Calculated properties

m-HfO$_2$, (W$_{\mathrm{Hf}}$–S$_{\mathrm{O}}$) defect complex; r²SCAN (remark: a level of S_O–W_Hf may be missing); binding energy (positive if they attract) (S_O(+2) + W_Hf(+2) → S_O–W_Hf(+4)): -0.67 eV; binding energy (positive if they attract) (S_O(0) + W_Hf(+2) → S_O–W_Hf(+2)): 0.37 eV; binding energy (positive if they attract) (S_O(0) + W_Hf(+1) → S_O–W_Hf(+1)): 0.39 eV; binding energy (positive if they attract) (S_O(0) + W_Hf(0) → S_O–W_Hf(0)): 0.64 eV; binding energy (positive if they attract) (S_O(0) + W_Hf(-1) → S_O–W_Hf(-1)): 1.05 eV
β-N$_4$Si$_3$, (O$_{\mathrm{i}}$–O$_{\mathrm{i}}$) defect complex; r²SCAN (remark: O_i–O_i can rearrange into a lower defect); binding energy (positive if they attract) (O_i(0) + O_i(0) → O_i–O_i(0)): 1.34 eV; binding energy (positive if they attract) (O_i(-1) + O_i(0) → O_i–O_i(-1)): 1.73 eV
HfO$_4$Zr (#7), (Y$_{\mathrm{Zr}}$–Y$_{\mathrm{Hf}}$) defect complex, ordered alloy structure; HSE06 (remark: the host may rearrange around Y_Hf–Y_Zr(+1); the host may rearrange around Y_Hf(+1)); binding energy (positive if they attract) (Y_Hf(+1) + Y_Zr(0) → Y_Hf–Y_Zr(+1)): 0.62 eV
wurtzite OZn, (Sn$_{\mathrm{Zn}}$–Cu$_{\mathrm{Zn}}$) defect complex; HSE06; binding energy (positive if they attract) (Cu_Zn(0) + Sn_Zn(+2) → Cu_Zn–Sn_Zn(+2)): 0.18 eV; binding energy (positive if they attract) (Cu_Zn(0) + Sn_Zn(+1) → Cu_Zn–Sn_Zn(+1)): 0.71 eV